{"compound": "Ti₃C₂N", "space_group": "P3̄m1", "system": "uniaxial strain ε = +0.8% along [11̄00]", "method": "SevenNet-l3i5 (machine-learned potential)", "volume [Å³/atom]": 10}
{"compound": "Li4TaNb3O12", "space_group": "R3", "system": "Li on Ta's site", "method": "r²SCAN with HSE06 band edges", "unpaired electrons (charge +1)": 1, "unpaired electrons (charge 0)": 0.00, "unpaired electrons (charge -4)": 0.00}
{"compound": "IrSF", "space_group": "P3m1", "system": "P = 2 GPa", "method": "DFT (LDA)", "computed smallest direct gap [eV]": 1.926}
{"compound": "C₅H₁₁N₂O₅P", "space_group": "P1̄", "method": "r²SCAN+rVV10", "electron mass (at 9° from a) [m_e]": 3.2, "electron mass (at 12° from the normal to the ac plane) [m_e]": 5.2, "electron mass (at 2° from the normal to the ab plane) [m_e]": 43}
{"compound": "In7P2AsSb4", "space_group": "R3m", "method": "HSE12s", "computed band gap [eV]": 0.0}
{"compound": "TbPt₂In", "space_group": "P6₃/mmc", "method": "DFT-r2SCAN", "resistivity times mean free path along worst axis [×10⁻¹⁶ Ω m²]": 16.9}
{"compound": "NbP4O12", "space_group": "C2/c", "method": "DFT-r2SCAN", "Neel temperature [K]": 1.5, "mean field temperature [K]": 2.8, "Curie Weiss temperature [K]": -1.3, "magnon bandwidth [meV]": 2.0, "fastest magnon speed [km/s]": 0.94, "slowest magnon speed [km/s]": 0.25}
{"compound": "NaPb₂PuO₆", "space_group": "R3", "method": "DFT-r2SCAN", "site moments (Pu) [μB]": 1.18}
{"compound": "DyNiIn", "space_group": "P6̄2m", "method": "DFT-r2SCAN", "states at the Fermi level per eV per atom of its element (Dy 5d)": 1.05, "states at the Fermi level per eV per atom of its element (Ni 3d)": 0.58, "states at the Fermi level per eV per atom of its element (In 5s)": 0.030, "states at the Fermi level per eV per atom of its element (In 5p)": 0.83}
{"compound": "KB₃H₈", "space_group": "Cmcm", "method": "DFT-r2SCAN", "hole mass (along a) [m_e]": 1.4, "hole mass (along c) [m_e]": 1.5, "hole mass (along b) [m_e]": 5.5}
{"compound": "Zr₂Pd₃Au", "space_group": "P4mm", "method": "DFT-r2SCAN", "permittivity at 633 nm (ε1)": 11, "permittivity at 633 nm (ε2)": 8.1}
{"compound": "V₂NiPd", "space_group": "P4/mmm", "method": "DFT-r2SCAN", "volume [Å³/atom]": 13}
{"compound": "AuCu3-type TmTl₃", "method": "DFT-r2SCAN", "bulk modulus [GPa]": 56}
{"compound": "Ag3(SO4)F", "space_group": "P-43m", "method": "DFT-HSE06", "computed least direct gap [eV]": 3.77, "computed band gap with spin-orbit coupling [eV]": 2.55}
{"compound": "NaNbSe₂", "space_group": "P6₃/mmc", "system": "mobile holes (h⁺)", "method": "r²SCAN with spin–orbit coupling", "remark": "The undoped crystal's own electrons and holes change the coefficient by 10 μV/K or more up to 10¹⁸ per cm³ at 600 K and up to 10¹⁹ at 900 K, and the second set's often at heavier doping and lower temperature too. Those values hang on the gap, and on giving electrons and holes the same relaxation time. r2SCAN usually makes a gap too narrow. HSE06 gives these bands a gap of 0.97 eV", "Seebeck coefficient at 900 K (doping 1e+19 per cm³) [μV/K]": 356, "Seebeck coefficient at 900 K (doping 1e+20 per cm³) [μV/K]": 260, "Seebeck coefficient at 900 K (doping 1e+21 per cm³) [μV/K]": 125}
{"compound": "HfZn", "space_group": "Pm3̄m", "method": "DFT-r2SCAN", "formation energy [eV/atom]": -0.2}
{"compound": "V4Rh5Pt4", "space_group": "I4/m", "method": "DFT-r2SCAN", "states at the Fermi level [per eV per atom]": 0.81}
{"compound": "NpPO₄", "space_group": "P2₁/c", "method": "DFT-r2SCAN", "electron density of states mass [m_e]": 34, "effective density of conduction states at 300 K [per cm³]": 4.9e+21, "distance to the next conduction band of its spin [eV]": 0.00, "hole mass [m_e]": 41, "hole density of states mass [m_e]": 28, "effective density of valence states at 300 K [per cm³]": 3.6e+21}
{"compound": "TlNdTe₂", "space_group": "R3̄m", "method": "r²SCAN+rVV10", "shear modulus [GPa]": 20.5, "Young's modulus [GPa]": 51.2, "Poisson ratio": 0.25, "density [g/cm³]": 6.99, "hydrostatic bulk modulus [GPa]": 34.1, "universal anisotropy index": 1.6, "expt.": "density = 6.9 g/cm³ (α-NaFeO2 type, X-ray density)"}
{"compound": "HfTa₂Fe₃", "space_group": "P4/mmm", "method": "DFT-r2SCAN", "site moments (Hf) [μB]": -0.25}
{"compound": "TiPtZn", "space_group": "Cmcm", "method": "DFT-PBEsol", "lowest optical phonon at the zone centre (negative if imaginary) [cm⁻¹]": 61.98, "electron-phonon coupling constant λ": 0.688, "electrons' mean free path at 300 K [nm]": 4.254}
{"compound": "Mn₂AlO₄", "space_group": "Pnma", "method": "r²SCAN+U", "electron density of states mass [m_e]": 1.9, "effective density of conduction states at 300 K [per cm³]": 6.7e+19, "distance to the next conduction band of its spin [eV]": 0.55, "hole mass [m_e]": 3.5, "hole density of states mass [m_e]": 7.0, "effective density of valence states at 300 K [per cm³]": 4.6e+20}
{"compound": "Mg3AsN", "space_group": "Imma", "system": "neutral N vacancy, N-rich", "method": "DFT-r2SCAN", "formation energy [eV]": 4.3}
{"compound": "LiSi₂B", "space_group": "P4₂/nmc", "method": "DFT-r2SCAN", "highest phonon frequency [cm-1]": 705, "mean phonon frequency [cm-1]": 395, "Debye temperature of the mean phonon frequency [K]": 758, "widest phonon gap [cm-1]": 129, "zero point energy [meV/atom]": 73.5, "isochoric specific heat at 298 K [J/(g K)]": 0.993}
{"compound": "Cd8Ge", "space_group": "I4/mmm", "method": "PET-MAD-S 1.6 (machine-learned potential)", "volume [Å³/atom]": 21}
{"compound": "β-Ga₁.₇₅In₀.₂₅O₃/β-AlGa₀.₅In₀.₅O₃ heterostructure on a (001) β-Ga₂O₃ substrate", "method": "a dielectric-dependent hybrid with spin–orbit coupling", "remark": "this method failed a lab check: barrier for holes", "hole barrier from the first layer into the second [eV]": -0.005}
{"compound": "C2/m NbTe2(10-1) on C2/c SrGeO3(11-1)", "method": "r²SCAN+rVV10", "shortest distance across [Å]": 2.06, "interface dipole [eV]": 0.97}
{"compound": "Ga₃Al₅N₇As", "space_group": "R3m", "method": "DFT-r2SCAN", "volume [Å³/atom]": 12}
{"compound": "TaAlGe", "space_group": "F222", "method": "DFT-r2SCAN", "absorption of a small sphere in water (400 to 700 nm) [μm²/μm³]": 12, "absorption of a small sphere in water (700 to 1350 nm) [μm²/μm³]": 5.4}
{"compound": "Cs2AgYCl6", "space_group": "Fm-3m", "method": "DFT-HSE06", "computed least direct gap [eV]": 5.71, "computed band gap with spin-orbit coupling [eV]": 5.37}
{"compound": "C14 PrOs₂", "method": "DFT-r2SCAN", "nearest neighbours (Os–Os) [Å]": 2.63, "nearest neighbours (Pr–Os) [Å]": 3.14}
{"compound": "C₁₃H₁₀Cl₂N₂O", "space_group": "P1̄", "method": "r²SCAN+rVV10", "hole mass (at 10° from a) [m_e]": 4.2, "hole mass (at 16° from [111]) [m_e]": 20, "hole mass (at 10° from [01−1]) [m_e]": 34}